First-principles data

| Crystal | Space group | Theory | Result | experiment |
|---|---|---|---|---|
| Sc₂S₂Te | R3m, No. 160 | vdW-DF2 | formation energy per atom -1.8 eV atom⁻¹ | - |
| calcium hafnium sulfide Ca₂HfS₄ | Cmmm, No. 65 | DFT (r2SCAN) | Pugh ratio (K/G) 1.45; longitudinal elastic wave velocity (v_l) 5.03 km/s; shear wave velocity 3.02 km/s; Debye velocity 3.34 km/s; Debye temperature θ_D 340 K; κ_min 0.72 W/mK | - |
| lead tin sulfide PbSnS₂ | P4/mmm, No. 123 | SCAN | calculated energy band gap 0.0 eV | PbSnS2 (Pnma): optical gap = 1.05 eV |
| bixbyite Al2O3 | Ia-3 | hybrid DFT (HSE06) | calculated energy band gap 7.3 eV | Al2O3 (phase not stated): band gap = 8.8 eV (direct) |
| Ca-Ir-Ga compound CaIrGa₆ | P4/mmm, No. 123 | DFT (r2SCAN) | closest Ga–Ga contact distance 2.43 angstrom; Ir–Ga nearest-neighbor distance 2.54 angstrom; Ca–Ga nearest-neighbor distance 3.22 angstrom | - |
| Cs2Rb2OCl2 | I4/mmm | r2SCAN+rVV10 | electron DOS effective mass 0.46 m₀; effective density of states at the conduction band edge at 300 K 7.7e+18 cm⁻³; energy separation between the two lowest conduction bands 0.83 eV; hole effective mass m_p* 1.4 m₀; effective hole mass for density of states calculations 5.6 m₀; N_v at 300 K 3.3e+20 cm⁻³ | - |
| Ti₄NbC₃N₂ | R3̄m, No. 166 | DFT (r2SCAN) | real permittivity ε′ at 633 nm 1.3; ε_2 at 633 nm 6.6 | - |
| SnZn4Se5 | I-4m2 | TASK | m_e* 0.66 m₀ | - |